Simulation summary

Crystal	Symmetry	Functional	dω/dP of the highest-frequency phonon [cm-1/GPa]	Mode Grüneisen parameter of the highest-frequency phonon	Minimum mode Grüneisen parameter for frequencies at or above 50 cm-1	B$_{0}$ [GPa]	observed
Ca1 Mo1 O4	I4$_{1}$/amd	r²SCAN	6.3	0.53	-10.7	80	Ca1 Mo1 O4 (I41/a): bulk modulus = 83 GPa